Calculated properties

We ran DFT (r2SCAN) on Sr2CaLaPt (space group P4/mmm) and found that its abs(CQ) for Ca is 0.903 MHz, its highest Ca NQR frequency is 0.193 MHz and its EFG asymmetry (La) is 0.00.
When delafossite AgInO2 (space group R-3m) is calculated with DFT (r2SCAN), the K0 is 127 GPa.
We ran DFT (r2SCAN) on cubic Ni21Ge2B6 (space group Fm-3m) and found that its average QTAIM atomic volume of Ni is 10.0 Å3, its average QTAIM atomic volume of Ge is 13.3 Å3 and its average QTAIM atomic volume of B is 7.1 Å3.
When holes in rhombohedral Sr6YSc(BO3)6 (space group R-3) is calculated with r2SCAN + SOC (remark: The holes are so heavy that they may hop rather than move in bands, which the calculation assumes), the thermopower at room temperature for a doping level of 1e+18 cm⁻³ is 775 μV/K, the thermopower at room temperature for a doping level of 1e+19 cm⁻³ is 577 μV/K, the thermopower at room temperature for a doping level of 1e+20 cm⁻³ is 378 μV/K and the thermopower at room temperature for a doping level of 1e+21 cm⁻³ is 176 μV/K.
When cubic Zr3TaC (space group Pm-3m) is calculated with DFT (r2SCAN) (remark: without LO-TO splitting), the maximum zone-center phonon frequency (no LO-TO splitting) is 513 cm-1.
When monoclinic C18H7F5 (space group C2/c) is calculated with r2SCAN+rVV10, the mean Bader effective charge QB of C is 0.16 e, the mean Bader effective charge QB of H is 0.07 e and the mean Bader effective charge QB of F is -0.67 e.
When Cs2PdI2Br2 (space group Pmm2) is calculated with r2SCAN+rVV10, the mean atomic volume is 44.6 Å³/atom.
We ran PET-OMAD-S (machine-learned potential) on stannite Cu2CdSiTe4 ((001)-plane biaxial strain: +0.5%) (remark: without LO-TO splitting) and found that its maximum zone-center phonon frequency (no LO-TO splitting) is 344 cm-1.